Calculated properties

Compound, Space group, Method, Remark, Result
monoclinic Co2InLiO4, C2/m, RPBE, -, cell volume V (Z = 2) 170.4 Å³
monoclinic MoWRe2Te8, Pm, PBE+D3(BJ), -, cell volume V 293.2 Å³; number of formula units Z 1
monoclinic Y3La2Ge4, P2_1/c, DFT (r2SCAN), -, cell volume V (Z = 2) 466.6 Å³; volume per atom 25.92 Å³
cubic SnRuNb6, Pm-3, DFT (LDA), -, cell volume V 136.2 Å³; number of formula units Z 1
rhombohedral CoMnLaGe, R3m, DFT (LDA), -, cell volume V (hexagonal axes) 214.6 Å³; number of formula units Z 3; volume per atom 17.88 Å³
monoclinic CdBr3, C2, DFT (r2SCAN), doubtful: it relaxed to a cell whose proportions differ from the given one's by over 8%, cell volume V (16 atoms) 569.6 Å³
KNaPbPN, Pmm2, PET-MAD-S 1.6 (machine-learned potential), -, cell volume V 130.8 Å³; number of atoms in the cell 5
Mg2Pb, Fm-3m, DFT (r2SCAN), -, cell volume V 322.5 Å³; number of atoms in the cell 12
orthorhombic ScHgRbTe3, Cmcm, DFT (r2SCAN), -, cell volume V (Z = 4) 822.7 Å³
Ta2VO7, P21, r²SCAN+U+rVV10, -, cell volume V 450.4 Å³; number of atoms in the cell 40
monoclinic Cu15Y3Gd2Ba10O35, P2/m, DFT (r2SCAN), -, cell volume V (65 atoms) 863.2 Å³
monoclinic Zn2Ru3Si, P2/m, hybrid DFT (HSE06), -, cell volume V (6 atoms) 78.09 Å³; volume per atom 13.02 Å³
monoclinic SbS2, C2/m, r²SCAN+rVV10, -, cell volume V (Z = 8) 575.0 Å³
monoclinic In2C3N6, C2/m, MS0, -, cell volume V 257.1 Å³; number of atoms in the cell 22
triclinic C26H24N2O6, P-1, r²SCAN+rVV10, -, cell volume V 520.8 Å³; number of formula units Z 1; volume per atom 8.980 Å³
InGa3AsSb3, Cm, r²SCAN+SOC, -, cell volume V 374.8 Å³; number of formula units Z 2; volume per atom 23.42 Å³